Computed values

AsBGaSb in P3m1 by PET-MAD-S 1.6 (machine-learned potential) (remark: doubtful: it relaxed to a cell whose proportions differ from the given one's by over 8%) → conventional cell volume (Z = 1) 84.28 Å³, volume per atom 21.07 Å³
CdZn3Te4 (cadmium zinc telluride) in Pm by Stillinger-Weber (force field) → volume of the unit cell 237.5 Å³, number of atoms in the cell 8
Na2Ru3Rh3P5 in I-4m2 by r2SCAN+rVV10 → unit cell volume (Z = 2) 389.0 Å³
LiNiCr4Se8 (lithium nickel chromium selenide) in F-43m by r²SCAN → unit cell volume (Z = 4) 1136 Å³, volume per atom 20.29 Å³
ScGaGe (scandium gallium germanide) in Cmcm by PBEsol → cell volume (Z = 4) 212.1 Å³, volume per atom 17.67 Å³
ordered chalcopyrite zinc tin diphosphide by PBEsol → unit cell volume 356.8 Å³, number of formula units Z 4
anti-rutile dititanium nitride by r2SCAN+SOC → conventional cell volume 73.62 Å³, number of formula units Z 2
Cu2MgO4 in I41/amd by r2SCAN+U → conventional cell volume (Z = 4) 313.0 Å³
Ti5MnRh4 intermetallic in P4/mmm by PET-OMat-S (machine-learned potential) → unit cell volume 145.9 Å³, number of formula units Z 1, volume per atom 14.59 Å³
BiCdGeP in I212121 by PBEsol → unit cell volume (Z = 4) 437.2 Å³, volume per atom 27.33 Å³
As2CCa2Y2 in P-6m2 by PET-OMat-S (machine-learned potential) → unit cell volume 182.2 Å³, number of formula units Z 1
Al3InP4 in P-43m by GFN1-xTB (tight binding) → cell volume 181.1 Å³, number of formula units Z 1
Ru2Ir2BeSi2 in Pnma by r²SCAN → volume of the conventional unit cell (28 atoms) 346.1 Å³
Ge2PbSi in R3m by PBE → conventional cell volume (hexagonal axes, Z = 3) 327.4 Å³
BrCClN2Sr2 in Cm by LDA → unit-cell volume (Z = 2) 289.1 Å³
CaPb3Br8 (calcium lead bromide) in R-3m by r2SCAN+rVV10 → unit cell volume (hexagonal axes, Z = 3) 1243 Å³
HfO2 in P42/nmc by PBEsol → volume of the unit cell 64.74 Å³, number of atoms in the cell 6
C2MoN2Ti3 in Cmmm by AM05 → volume of the conventional unit cell (Z = 2) 154.1 Å³
NaCaLuH6 in P-6 by BEEF-vdW → cell volume V 99.99 Å³, number of atoms in the cell 9, volume per atom 11.11 Å³
Ta in Im-3m by PET-OMAD-S (machine-learned potential) → volume of the unit cell 35.33 Å³, number of atoms in the cell 2
Ti4Co3IrRh4 intermetallic in P2/c by PBEsol → unit-cell volume (24 atoms) 316.3 Å³
Cs5AgP2 (cesium silver phosphide) in P63/mmc by r2SCAN+rVV10 → unit cell volume 637.4 Å³, number of formula units Z 2, volume per atom 39.84 Å³
Ra2ZrSnO6 (radium zirconium tin oxide) in Fm-3m by r²SCAN → volume of the unit cell (Z = 4) 596.8 Å³
L12 Co3Pt by r²SCAN → unit-cell volume 48.84 Å³, number of atoms in the cell 4